{"formula": "Sr2MnNpS6", "sg": "P21/c", "xc": "r2SCAN meta-GGA", "site moments (Mn) [μB]": 3.89, "site moments (Np) [μB]": 2.27}
{"formula": "TiPtCu2Zn", "sg": "P21/m", "xc": "r2SCAN meta-GGA", "volume [Å³/atom]": 13.6}
{"formula": "C11H8Fe2O8S3", "sg": "#2", "xc": "r²SCAN+rVV10", "energy above hull [meV/atom]": 298, "cohesive energy [eV/atom]": 5.00, "density [g/cm³]": 1.97}
{"formula": "AsSeY2", "sg": "#123", "xc": "r2SCAN meta-GGA", "bulk modulus [GPa]": 84}
{"formula": "Cd2SeTe", "sg": "#115", "case": "+3% [100] uniaxial strain, lateral dimensions fixed", "xc": "Stillinger-Weber (force field)", "energy relative to the unstrained cell [meV/atom]": 6.809, "uniaxial stress, positive in tension [GPa]": 2.328}
{"formula": "Y4C2BiSb", "sg": "P-6m2", "xc": "r2SCAN meta-GGA", "field gradient Vzz (C) [×10²¹ V/m²]": 0.38, "field gradient's asymmetry (C)": 0.00, "field gradient Vzz (Bi) [×10²¹ V/m²]": -81.0, "field gradient's asymmetry (Bi)": 0.00, "quadrupole coupling size (Bi) [MHz]": 826, "highest NQR line (Bi) [MHz]": 138}
{"formula": "Cs2KFe(CN)6", "sg": "P21/c", "xc": "r2SCAN meta-GGA", "quadrupole coupling size (K) [MHz]": 0.648, "highest NQR line (K) [MHz]": 0.329, "field gradient Vzz (Fe) [×10²¹ V/m²]": 12.2, "field gradient's asymmetry (Fe)": 0.12}
{"formula": "Al(100) on top of Cu2ZnSnSe4(100)", "xc": "r²SCAN+rVV10", "remark": "this method failed a lab check: work of separation", "work of separation [J/m²]": 1.26}
{"formula": "BaNa2Np2O7", "sg": "#139", "xc": "r2SCAN meta-GGA", "hole mass (in the ab plane) [m_e]": 1.8}
{"formula": "C8H6Cl2O2", "sg": "P-1", "xc": "r²SCAN+rVV10", "electrons per atom (filled shells, C 2p)": 2.6, "band centre from the valence band top (filled shells, C 2p) [eV]": -4.78, "electrons per atom (filled shells, H 1s)": 0.7, "band centre from the valence band top (filled shells, H 1s) [eV]": -5.21, "electrons per atom (filled shells, O 2p)": 4.3, "band centre from the valence band top (filled shells, O 2p) [eV]": -3.52}
{"formula": "NbNiO4", "sg": "#109", "xc": "r²SCAN+U", "gap slope with pressure [meV/GPa]": 16.2, "computed gap slope with log volume [eV]": -2.89, "log moment slope with log volume": 1.47, "hydrostatic bulk modulus [GPa]": 179}
{"formula": "Ru(0001) coating on polar orthorhombic hafnia-type ZrO2(210)", "xc": "r²SCAN+rVV10", "remark": "this method failed a lab check: a work of adhesion's change between two substrates", "work of separation [J/m²]": 1.34, "work of adhesion (at most twice the metal's surface energy) [J/m²]": 1.34, "contact angle [degrees]": 126}
{"formula": "Ba2MoO8W", "sg": "#82", "xc": "r²SCAN shifted to the HSE06 gap", "refractive index at 589 nm (across c)": 1.95, "refractive index at 589 nm (along c)": 1.93}
{"formula": "B2CTi3", "sg": "#63", "xc": "r²SCAN+D4", "formation energy [eV/atom]": -0.85}
{"formula": "bixbyite In2O3", "case": "vacancy–Hf defect pair (Va_{O}–Hf_{In})", "xc": "HSE06 hybrid DFT", "binding energy (positive if they attract) (Fermi level at the host's own trapped hole's level) [eV]": -1.02, "binding energy (positive if they attract) (Fermi level at mid-gap) [eV]": -1.02, "binding energy (positive if they attract) (Fermi level at the conduction band's bottom) [eV]": -0.59, "binding energy (positive if they attract) (between neutral defects) [eV]": -0.59}
{"formula": "AsCr3Hf3P2", "sg": "#189", "xc": "MACE-MPA-0 (machine-learned potential)", "elastic Debye temperature [K]": 366.1}